Task: estimate the r²SCAN+U result for Li2NiMn2TiO8 in C2/m.
Answer: volumetric strain ΔV/V0 due to filling with Li 3.9 %, average Li insertion potential vs. Li metal 2.69 V, average Li binding energy at interstitial sites 2.69 eV atom⁻¹, E_hull of the Li-filled phase (that phase excluded from the hull) 29 meV per atom and average Li intercalation voltage 2.69 V